Sr2Ti4O9F2 [C2/m], at 300 K by r2SCAN meta-GGA -> phonon frequency below which 50% of the heat is carried 75 1/cm, phonon frequency below which 90% of the heat is carried 390 1/cm
La2CuTiS5 [Cmc21], at 600 K by r2SCAN meta-GGA -> phonon frequency below which 50% of the heat is carried 44 1/cm, phonon frequency below which 90% of the heat is carried 112 1/cm
orthorhombic GaTaO4 (gallium orthotantalate) [Cmmm, #65], at T = 600 K by r2SCAN meta-GGA -> phonon frequency below which 50% of the heat is carried 93 1/cm, phonon frequency below which 90% of the heat is carried 301 1/cm
tetragonal Sr3CaMn2O5S2 [I-4m2, #119], at T = 600 K by r2SCAN meta-GGA -> phonon frequency below which 50% of the heat is carried 66 1/cm, phonon frequency below which 90% of the heat is carried 292 1/cm
tetragonal CuZn2AlS4 [I-42m, #121], at T = 600 K by r2SCAN meta-GGA -> phonon frequency below which 50% of the heat is carried 39 1/cm, phonon frequency below which 90% of the heat is carried 70 1/cm
monoclinic In3GaN4 [Cm, #8], at T = 300 K by r2SCAN meta-GGA -> phonon frequency below which 50% of the heat is carried 74 1/cm, phonon frequency below which 90% of the heat is carried 155 1/cm
monoclinic SrCo2O4 [P2_1/m, #11], at T = 600 K by r2SCAN+U -> phonon frequency below which 50% of the heat is carried 105 1/cm, phonon frequency below which 90% of the heat is carried 318 1/cm
trigonal FeScIrO6 [P-31c, #163], at T = 600 K by r2SCAN+U -> phonon frequency below which 50% of the heat is carried 64 1/cm, phonon frequency below which 90% of the heat is carried 257 1/cm
MgAuO2 [Cmmm], at 300 K by r2SCAN meta-GGA -> phonon frequency below which 50% of the heat is carried 73 1/cm, phonon frequency below which 90% of the heat is carried 214 1/cm
monoclinic Zn2MoO4(TeO3) [P2_1, #4], at T = 300 K by r2SCAN meta-GGA -> phonon frequency below which 50% of the heat is carried 37 1/cm, phonon frequency below which 90% of the heat is carried 145 1/cm
Sr2ZnCoO2Se2 [P3m1], at 300 K by r2SCAN meta-GGA -> phonon frequency below which 50% of the heat is carried 65 1/cm, phonon frequency below which 90% of the heat is carried 136 1/cm
rhombohedral AuScO2 [R-3m, #166], at T = 300 K by r2SCAN meta-GGA -> phonon frequency below which 50% of the heat is carried 85 1/cm, phonon frequency below which 90% of the heat is carried 249 1/cm
rhombohedral SrLa2ZrO6 [R3, #146], at T = 300 K by r2SCAN meta-GGA -> phonon frequency below which 50% of the heat is carried 46 1/cm, phonon frequency below which 90% of the heat is carried 111 1/cm
rhombohedral SrCa8As6 [R-3, #148], at T = 300 K by r2SCAN+rVV10 -> phonon frequency below which 50% of the heat is carried 42 1/cm, phonon frequency below which 90% of the heat is carried 108 1/cm
monoclinic CoCr2Se4 [C2/m, #12], at T = 600 K by r2SCAN meta-GGA -> phonon frequency below which 50% of the heat is carried 58 1/cm, phonon frequency below which 90% of the heat is carried 135 1/cm
YMoO3 [Pnma], at 300 K by r2SCAN+U -> phonon frequency below which 50% of the heat is carried 91 1/cm, phonon frequency below which 90% of the heat is carried 446 1/cm
monoclinic SrNbF7 [P2_1/m, #11], at T = 300 K by r2SCAN meta-GGA -> phonon frequency below which 50% of the heat is carried 64 1/cm, phonon frequency below which 90% of the heat is carried 462 1/cm
monoclinic MgRuO4 [P2/c, #13], at T = 300 K by r2SCAN meta-GGA -> phonon frequency below which 50% of the heat is carried 88 1/cm, phonon frequency below which 90% of the heat is carried 255 1/cm
ZnBe2S3 [Fdd2], at 300 K by r2SCAN meta-GGA -> phonon frequency below which 50% of the heat is carried 54 1/cm, phonon frequency below which 90% of the heat is carried 98 1/cm
WPt2 [Immm], at 300 K by r2SCAN meta-GGA -> phonon frequency below which 50% of the heat is carried 105 1/cm, phonon frequency below which 90% of the heat is carried 140 1/cm
Mg2ZnS3 [Cc], at 300 K by r2SCAN meta-GGA -> phonon frequency below which 50% of the heat is carried 53 1/cm, phonon frequency below which 90% of the heat is carried 134 1/cm
tetragonal Ta2Ir2InSb [I-42d, #122], at T = 600 K by r2SCAN meta-GGA -> phonon frequency below which 50% of the heat is carried 65 1/cm, phonon frequency below which 90% of the heat is carried 128 1/cm
monoclinic Sr2Al2GeO7 [P2_1, #4], at T = 300 K by r2SCAN meta-GGA -> phonon frequency below which 50% of the heat is carried 51 1/cm, phonon frequency below which 90% of the heat is carried 177 1/cm
BaZn2(AsO4)2 [R-3], at 300 K by r2SCAN meta-GGA -> phonon frequency below which 50% of the heat is carried 51 1/cm, phonon frequency below which 90% of the heat is carried 190 1/cm